First-principles data

orthorhombic EuFe2Ni3P3 (Cmcm) | PBE+U | volume of the unit cell (Z = 4) 482.0 Å³
Ca3ZnCu2O6 (P2/m) | DFT-PBE | volume of the unit cell (Z = 1) 146.7 Å³ | volume per atom 12.22 Å³